{"compound": "amorphous Ge44Si23Te20Se13", "method": "r2SCAN+rVV10", "remark": "a learned potential made the glass", "⟨Z*⟩ of Ge [e]": 0.76, "⟨Z*⟩ of Se [e]": -1.81, "⟨Z*⟩ of Si [e]": 0.89, "⟨Z*⟩ of Te [e]": -1.62}
{"compound": "SrMnGa2Ge", "space_group": "P4/mmm", "method": "r2SCAN", "average imaginary part of the interband relative permittivity (800–2500 nm)": 20}
{"compound": "ZrSn2O6", "space_group": "P-31m", "system": "temperature: 600 K", "method": "r2SCAN", "frequency ω at which the normalized cumulative κ_L reaches 50% [cm^-1]": 85, "frequency ω at which the normalized cumulative κ_L reaches 90% [cm^-1]": 238}
{"compound": "Sr2GaSnN", "space_group": "P21/m", "method": "r2SCAN+rVV10", "bulk modulus B_0 [GPa]": 49}
{"compound": "SrRu2Se6", "space_group": "P-31m", "method": "PBEsol", "enthalpy of formation [eV/atom]": -0.49}
{"compound": "Mg3AuIn", "space_group": "C2/m", "method": "r2SCAN", "worst-axis resistivity scaling figure of merit ρ_0 × λ [×10⁻¹⁶ Ω m²]": 20.2}
{"compound": "YHf3Rh4", "space_group": "R-3m", "method": "r2SCAN", "average QTAIM atomic volume of Y [Å³]": 15.5, "average QTAIM atomic volume of Hf [Å³]": 13.7, "average QTAIM atomic volume of Rh [Å³]": 23.0}
{"compound": "YScPdAu", "space_group": "Amm2", "method": "r2SCAN", "bulk modulus B_0 [GPa]": 96}
{"compound": "C6H4F8N2P4", "space_group": "P-1", "method": "r2SCAN+rVV10 shifted to the HSE06 gap", "n(589 nm) nearly ⊥ ab": 1.67, "RI at 589 nm (vibration direction 10° from a)": 1.68, "refractive index n at 12° from [010] (λ = 589 nm)": 1.75}
{"compound": "ZrTaAlC", "space_group": "P63mc", "system": "(10-10) slab, 10.9 Å thick layer", "method": "HSE12s", "density of states within about 0.2 eV of the Fermi energy [states/eV per atom]": 0.504}
{"compound": "KAlSiO4", "space_group": "I-4", "system": "ε_biax = +3.6% in the (110) plane, all other strains zero", "method": "HISS", "calculated VBM–CBM gap [eV]": 6.89}
{"compound": "LiEu2Si3", "space_group": "C2/m", "method": "r2SCAN", "N(E_F) [per eV per atom]": 0.54}